DFT results

rVV10 predicts that BiAlPAs [Cc, #9] has an enthalpy of formation of -0.13 eV/atom.
HSE06+SOC gives D022 tantalum trialuminide [I4/mmm, #139] an undoped Seebeck coefficient at 300 K of -16 μV/K, an undoped Seebeck coefficient at 600 K of -6 μV/K and an undoped Seebeck coefficient at 900 K of 0 μV/K.
SOGGA gives YSbO4 [I41/amd] (remark: doubtful) a harmonic mean of the directional hole effective masses of 1.762 m_e.
r²SCAN gives the (001) surface of Cu55Au4Si7 [P-1] a work function φ of 4.86 eV.
r²SCAN predicts that K3(O2)2Cl [Immm, #71] has a formation energy relative to the convex hull of 39 meV atom⁻¹, an atomization energy per atom of 3.13 eV/atom and a D_calc of 2.13 g/cc.
r²SCAN+rVV10 with HSE06 band edges predicts that a vertical PtTeSe/InSe heterostructure of monolayers (remark: this method failed a lab check: barrier for holes) has a valence band offset Ev(InSe) − Ev(PtTeSe) of -0.858 eV.
HSE12 predicts that ZrNb4 [R-3m, #166] has a mean density of states in a window of roughly ±0.2 eV centred on EF of 1.040 states/eV per atom.
r²SCAN and r²SCAN+rVV10 predicts that ZnIn2Se2S2 [C2, #5] has a high-frequency dielectric constant ε∞ of 6.24, a lattice contribution to the static dielectric constant of 3.36, an optical index n of 2.50, a birefringence of 0.046, a sub-bandgap reflectance of 0.183 and an electronic polarisability of 26.8 Å³ per formula unit.
HSE12s gives the (100) facet of Ta3Pd [Cmmm, #65] (film thickness 5.2 Å) (remark: doubtful: it includes the strain energy of another functional's geometry) a surface energy γ of 2.71 J/m^2.
r²SCAN+rVV10 gives HfHSeI [R3m, #160] a H quadrupolar coupling magnitude of 0.037 MHz, a highest-frequency H NQR line of 0.028 MHz, an EFG Vzz (Se) of -1.20 ×10²¹ V/m², an EFG asymmetry (Se) of 0.00, an EFG Vzz (I) of 13.5 ×10²¹ V/m² and an EFG asymmetry (I) of 0.00.
r²SCAN predicts that the (101) facet of CuRhSiS4 [Imma, #74] (Si termination above Cu, from the bulk band edges) has an E_vac − E_CBM of 4.17 eV.
r²SCAN predicts that Bi2In4S9 [P-3c1, #165] has a root-mean-square displacement of Bi along one axis at 0 K of 0.037 Å, a root-mean-square displacement of In along one axis at 0 K of 0.042 Å and a root-mean-square displacement of S along one axis at 0 K of 0.054 Å.